{"formula": "Sc2Rb3Cl9", "sg": "R-3c", "case": "(11-20) face, top layer Rb2Cl2, then RbCl", "xc": "r²SCAN+rVV10", "Cl surface-atom displacement along the outward normal, referenced to the slab center [Å]": -0.01, "Rb surface-atom displacement along the outward normal, referenced to the slab center [Å]": -0.36}
{"formula": "RhPaSbH", "sg": "P3m1", "xc": "r²SCAN", "E_hull [meV per atom]": 5, "crystal binding energy relative to isolated atoms [eV/atom]": 4.92, "ρ [g/cm3]": 10.95, "formation energy E_f calculated with spin–orbit coupling (SOC) [eV/atom]": -0.755}